Computed values

Calculations on ScZrGe₂As₂ [P4mm, no. 99] with HSE12s yield a density of states within about 0.4 eV of the Fermi energy of 0.431 states/eV per atom.
With sX-LDA, we obtain for ilmenite NiTiO3 [R-3] (remark: not the ground state) a computed maximum gap around the Fermi energy of 4.773 eV, a computed ε(lowest unoccupied) − ε(highest occupied) of 4.773 eV and a largest local magnetic moment (spin contribution) of 1.808 μ_B. In experiments on it, the ordered moment is 2.3 μB (for Ni, neutron diffraction).